At the r²SCAN+rVV10 level, La incorporated on the Hf sublattice (La_Hf) (site 2 of 2) in SnHfO4 in Pmmm (1-in-4 replacement) (remark: doubtful: the moment doesn't fit the electron count, so bands are partly filled on this k-mesh) shows a total spin magnetic moment of the cell of 0.813 Bohr magnetons and a highest spin moment of any atom of 0.142 Bohr magnetons. At the r²SCAN+D3(BJ) level, Ta incorporated on the Lu sublattice (Ta_Lu) in Lu2Si2O7 in C2/m (1-in-6 replacement) shows a total spin magnetic moment of the cell of 2 Bohr magnetons and a highest spin moment of any atom of 1.031 Bohr magnetons. According to r²SCAN+D3(BJ), As incorporated on the Se sublattice (As_Se) in SiSSe in Cmmm (1-in-16 replacement) has a total spin magnetic moment of the cell of 1 Bohr magnetons and a highest spin moment of any atom of 0.403 Bohr magnetons. At the r²SCAN+D3(BJ) level, Ti incorporated on the Sc sublattice (Ti_Sc) (8-fold site) in Ga2ZnAgSc4 in R-3m (1-in-16 replacement) (remark: doubtful) shows a total spin magnetic moment of the cell of 2.428 Bohr magnetons. According to MS0, neutral Co on the Al site (Co_Al) in Al2CoTeO8 in Cmmm (24-atom host supercell) has a total spin magnetic moment of the cell of 2 Bohr magnetons and a highest spin moment of any atom of 0.575 Bohr magnetons. At the DFT (PBEsol) level, N incorporated on the O sublattice (N_O) (site 1 of 3) in Hf2PbBaO6 in Imm2 (1-in-18 replacement) shows a total spin magnetic moment of the cell of 1 Bohr magnetons and a highest spin moment of any atom of 0.574 Bohr magnetons. At the DFT (r2SCAN) level, Ba incorporated on the K sublattice (Ba_K) in NbKRb2O4 in I-42m (1-in-4 replacement) (remark: doubtful) shows a total spin magnetic moment of the cell of 0.185 Bohr magnetons and a highest spin moment of any atom of 0.018 Bohr magnetons. At the r²SCAN+rVV10 level, Cd incorporated on the Tl sublattice (Cd_Tl) in TlSbP2S6 in P21 (1-in-4 replacement) shows a total spin magnetic moment of the cell of 1 Bohr magnetons and a highest spin moment of any atom of 0.326 Bohr magnetons.